DFT results

We ran r2SCAN on AgGaAl2 (space group P4/mmm) and found that its avg. Bader charge (Ag) is -0.80 e, its avg. Bader charge (Ga) is -0.42 e and its avg. Bader charge (Al) is 0.61 e. We ran r2SCAN on Y5Ga3 (space group P4/ncc) and found that its avg. Bader charge (Y) is 1.37 e and its avg. Bader charge (Ga) is -2.25 e.